Calculated properties

We ran the RPA on the bulk modulus (on r²SCAN's orbitals) on cubic TiFe in Pm-3m and found that its B_RPA is 199 GPa.